Simulation summary

Formula, Space group, Theory, Theoretical band gap [eV]
ZrIBr, P-6m2, HSE06, 0.81
KWOF5, I4mm, HSE06, 6.12